DFT results

1. AlAs(110)/TaVO<sub>5</sub>(100) junction: r2SCAN+rVV10 work of interfacial separation 0.655 J m-2, closest atomic contact across the interface 1.80 angstrom, interface dipole -0.539 eV
2. Hf(0001)/tetragonal PbTiO<sub>3</sub>(100) junction: r2SCAN+rVV10 (remark: this method failed a lab check: work of separation) work of interfacial separation 3.15 J m-2
3. PaN(111)/Sr<sub>2</sub>Nb<sub>5</sub>O<sub>9</sub>(001) junction: r2SCAN+rVV10 work of interfacial separation 2.50 J m-2, closest atomic contact across the interface 2.40 angstrom, work function of PaN minus that of Sr<sub>2</sub>Nb<sub>5</sub>O<sub>9</sub> 0.32 eV
4. Zn(0001)/Na<sub>2</sub>Se(111) junction: r2SCAN+rVV10 (remark: this method failed a lab check: work of separation) work of interfacial separation 0.414 J m-2